{"formula": "Y6Si2CI6", "sg": "C2/m", "xc": "SevenNet-l3i5 (machine-learned potential)", "remark": "doubtful: it includes the strain energy of another functional's geometry", "excess enthalpy over a mechanical mixture of R-3m Y2CI2 and R-3m Y2SiI2 [meV/atom]": 25.53}